Formula; Symmetry; Case; Functional; Remark; Result
HfPd4SnZn2; P4/mmm; -; DFT (r2SCAN); -; "mean Bader charge on hafnium atoms 1.81 e; mean Bader charge on palladium atoms -0.78 e; mean Bader charge on zinc atoms 0.32 e; mean Bader charge on tin atoms 0.65 e"
C14H12F2N4O4; Cc; -; r2SCAN+SOC; -; r2SCAN band gap with spin-orbit coupling 3.62 eV
AsCrMn; F-43m; -; DFT (r2SCAN); -; "occupation n_3d per Cr atom 4.9; occupied Cr 3d band center relative to the Fermi level -2.14 eV; occupation n_3d per Mn atom 5.7; occupied Mn 3d band center relative to the Fermi level -3.02 eV; occupation n_4s per As atom 1.7; occupied As 4s band center relative to the Fermi level -11.74 eV"
type-IV clathrate Si; P6/mmm; at 600 K; DFT (r2SCAN); -; "κ_lat 21 W m-1 K-1; lattice thermal conductivity without isotope scattering 22 W m-1 K-1; phonon thermal conductivity for a grain size of 100 nm 6.9 W m-1 K-1; lattice heat diffusivity 13 mm²/s; CV 1.68 MJ/(m³ K); heat-capacity-weighted anharmonic phonon linewidth as a percentage of frequency 0.75"
Ba2NiZn; Amm2; -; Meep, on r2SCAN+rVV10; -; "image contrast of the mask's dense lines 95.8 %; mask's best-focus shift between two pitches 15.7 nm"
Ga2GeV5; I4/mcm; -; DFT (r2SCAN); -; "EFG tensor eigenvalue Vzz for Ga -3.50 ×10²¹ V/m²; electric field gradient asymmetry η at the gallium nucleus 0.06; Ga quadrupolar coupling constant CQ (absolute value) 14.5 MHz; highest NQR transition frequency for Ga 7.23 MHz; EFG tensor eigenvalue Vzz for Ge 2.17 ×10²¹ V/m²; electric field gradient asymmetry η at the germanium nucleus 0.00"
Au3Li; P4/mmm; on the lattice of Au3Zn; hybrid DFT (HSE06); -; frequency of the lowest Γ-point optical mode (negative values denote imaginary frequencies) 57.89 1/cm
Ca2P3Pt7Zn; I-4m2; -; DFT (r2SCAN); -; "C11 239 GPa; C12 125 GPa; C13 132 GPa; C33 242 GPa; C44 53.1 GPa; C66 58.3 GPa"
MoSSe; P3m1; -; DFT (LDA); -; mean atomic volume 18.0 Å^3/atom
CaAl2O4 (monocalcium aluminate); P2_1/c; at 300 K; DFT (r2SCAN); -; "cubic force at classical thermal amplitudes (% of harmonic) 15; four-phonon scattering as a percentage of all scattering of heat-carrying phonons 15; off-diagonal contribution to lattice thermal conductivity in percent 32"
zinc-blende ZnSe; -; H(i)–H(i); hybrid DFT (HSE06); -; "total spin moment for q = +2 0 Bohr magnetons; total spin moment for q = 0 0 Bohr magnetons"
AlAs4GaIn2; P-4m2; -; PET-OMat-S+D3(BJ) (machine-learned potential); -; mean atomic volume 25.6 Å^3/atom
BaAuSn4; Cmcm; -; DFT (r2SCAN); -; "unscreened intraband plasma energy 4.39 eV; smallest eigenvalue of the unscreened plasma frequency tensor 2.57 eV; energy of the lowest plasmon mode 11.67 eV; localised surface plasmon Q factor (−ε1/ε2) for 633 nm light 0.19; solar absorptivity of the opaque material 34 %; T_lum (film thickness 10 nm) 17 %"
AsCoNb(100) surface; Pnma; top layer Nb, then Co; DFT (r2SCAN); -; m_loc of the uppermost Co sites 0.96 Bohr magnetons
BaMgZn2Ga2; P-3m1; -; DFT (r2SCAN); -; "occupation n_4p per Ga atom 3.4; occupied Ga 4p band center relative to the Fermi level -2.33 eV"
L10 FePt; P4/mmm; +3% uniaxial strain along [100]; PET-OMat-S (machine-learned potential); without LO-TO splitting; highest optical phonon frequency at Γ 216 1/cm
GaAs(110) (F-43m) covered by CaSnO3(001) (Pnma); -; -; r2SCAN+rVV10; -; "work per unit area to separate the interface into two free surfaces 1.36 J/m²; minimum distance across the interface d_min 1.96 Å; interface dipole -1.27 eV"
Li2SiF6 (lithium fluorosilicate); P321; -; DFT (r2SCAN); -; "electron DOS effective mass 0.66 m₀; NC (300 K) 1.3e+19 cm^-3; ΔE to next CB 2.20 eV; effective mass of holes 19 m₀; valence-band density-of-states effective mass 19 m₀; 300 K effective density of valence-band states NV 2.1e+21 cm^-3"
Br4I3Nb3Se; P3m1; at 600 K; r2SCAN+rVV10; -; "κL,a 1.9 W m-1 K-1; κ_lat (b axis) 1.9 W m-1 K-1; κph ∥ c 0.45 W m-1 K-1"
L10-ordered GaMn; -; -; DFT (r2SCAN); -; "reflectance at 450 nm 47 %; reflectance at 550 nm 46 %; reflectance at 633 nm 49 %; reflectance at 650 nm 50 %"
Nb3Pt4; I4/mmm; -; MACE-MPA-0 (machine-learned potential); -; "VRH shear modulus G 41.93 GPa; aggregate Young's modulus Y (VRH) 117.5 GPa; C11 217.2 GPa; C12 213.6 GPa; C13 147.0 GPa; C33 324.4 GPa"
VWMo; C2/m; -; DFT (r2SCAN); -; "average atomic basin volume of vanadium from Bader analysis 10.6 Å3; average atomic basin volume of tungsten from Bader analysis 17.9 Å3; average atomic basin volume of molybdenum from Bader analysis 16.2 Å3"
CuLaTe2; P2_1/c; no spin; DFT (r2SCAN); -; "crystallographic density Dx 6.70 g/cm³; cohesive energy 4.28 eV/atom"
B4HfNi4; P4_2/nmc; -; DFT (r2SCAN); -; "400–700 nm absorption cross section per volume of a sphere in water in the small-particle limit 19 μm²/μm³; 700–1350 nm absorption cross section per volume of a sphere in water in the small-particle limit 5.9 μm²/μm³"